First-principles data

C₁₂H₁₁Br₂HgN₃O₂ (space group P-1) | r2SCAN+rVV10 | electron density of states mass: 4.2 m_e | effective density of conduction states at 300 K: 2.1e+20 per cm³ | distance to the next conduction band: 0.02 eV | hole mass: 26 m_e | hole density of states mass: 11 m_e | effective density of valence states at 300 K: 9.8e+20 per cm³
Cu₅Mn₂O₂(PO₄)₄ (space group C2) | r2SCAN+U | electron density of states mass: 8.2 m_e | effective density of conduction states at 300 K: 5.8e+20 per cm³ | distance to the next conduction band of its spin: 0.72 eV | hole mass: 2.0 m_e | hole density of states mass: 6.8 m_e | effective density of valence states at 300 K: 4.5e+20 per cm³
Na₂NdBiS₄ (space group P2/m) | DFT-r2SCAN | electron density of states mass: 0.75 m_e | effective density of conduction states at 300 K: 1.6e+19 per cm³ | distance to the next conduction band: 0.34 eV | hole mass: 0.60 m_e | hole density of states mass: 0.78 m_e | effective density of valence states at 300 K: 1.7e+19 per cm³
NaAuC₂ (space group P4/mmm) | DFT-r2SCAN | electron density of states mass: 0.54 m_e | effective density of conduction states at 300 K: 1e+19 per cm³ | distance to the next conduction band: 3.85 eV | hole mass: 0.84 m_e | hole density of states mass: 1.4 m_e | effective density of valence states at 300 K: 3.9e+19 per cm³
AsPS₄ (space group P-1) | r2SCAN+rVV10 | electron density of states mass: 4.0 m_e | effective density of conduction states at 300 K: 2e+20 per cm³ | distance to the next conduction band: 0.00 eV | hole mass: 5.4 m_e | hole density of states mass: 6.1 m_e | effective density of valence states at 300 K: 3.8e+20 per cm³
NaCr(SO4)2 (space group P-3) | r2SCAN+U | electron density of states mass: 25 m_e | effective density of conduction states at 300 K: 3.1e+21 per cm³ | distance to the next conduction band of its spin: 0.00 eV | distance to the conduction bottom of the other spin: 0.76 eV | hole mass: 9.5 m_e | hole density of states mass: 9.5 m_e
C₁₁H₉BrN₂O₂ (space group P-1) | r2SCAN+rVV10 | electron density of states mass: 11 m_e | effective density of conduction states at 300 K: 9.4e+20 per cm³ | distance to the next conduction band: 0.00 eV | hole mass: 4.9 m_e | hole density of states mass: 7.4 m_e | effective density of valence states at 300 K: 5.1e+20 per cm³
KLaMo₂O₈ (space group P-3m1) | DFT-r2SCAN | electron density of states mass: 4.2 m_e | effective density of conduction states at 300 K: 2.2e+20 per cm³ | distance to the next conduction band: 0.00 eV | hole mass: 4.8 m_e | hole density of states mass: 12 m_e | effective density of valence states at 300 K: 1.1e+21 per cm³
Cs₂FeCrS₄ (space group Fddd) | r2SCAN+rVV10 | electron density of states mass: 3.1 m_e | effective density of conduction states at 300 K: 1.4e+20 per cm³ | distance to the next conduction band of its spin: 0.06 eV | hole mass: 3.6 m_e | hole density of states mass: 7.9 m_e | effective density of valence states at 300 K: 5.6e+20 per cm³
LaNb₃O₉ (space group C2/m) | DFT-r2SCAN | electron density of states mass: 0.92 m_e | effective density of conduction states at 300 K: 2.2e+19 per cm³ | distance to the next conduction band: 0.03 eV | hole mass: 2.4 m_e | hole density of states mass: 3.5 m_e | effective density of valence states at 300 K: 1.6e+20 per cm³
Li2ReCl6 (space group Pnnm) | DFT-r2SCAN | electron density of states mass: 9.5 m_e | effective density of conduction states at 300 K: 7.4e+20 per cm³ | distance to the next conduction band of its spin: 0.00 eV | hole mass: 13 m_e | hole density of states mass: 7.6 m_e | effective density of valence states at 300 K: 5.2e+20 per cm³
K₃OsBr₂F₆ (space group C2/m) | DFT-r2SCAN | electron density of states mass: 29 m_e | effective density of conduction states at 300 K: 3.9e+21 per cm³ | distance to the next conduction band of its spin: 0.03 eV | hole mass: 4.6 m_e | hole density of states mass: 5.6 m_e | effective density of valence states at 300 K: 3.4e+20 per cm³